Computed values

Compound  Space group  Functional  Bulk resistivity × MFP, directional mean [10⁻¹⁶ Ω m²]  ρ<sub>0λ</sub> within the basal plane [10⁻¹⁶ Ω m²]  (ρλ)_c [10⁻¹⁶ Ω m²]  Hill-averaged Poisson ratio  Longitudinal sound speed in the polycrystalline material [km/s]  Shear sound speed (polycrystalline) [km/s]
CuIr<sub>2</sub>Ta  I4/mmm  DFT (PBEsol)  9.240  12.50  6.075  0.323  4.939  2.523